First-principles data

- Ru(0001)/ScPO₄(100) (zircon structure) interface: r2SCAN+rVV10 (remark: this method failed a lab check: a work of adhesion's change between two substrates) work of separation 0.930 J/m², work of adhesion (at most twice the metal's surface energy) 0.927 J/m², contact angle 136 degrees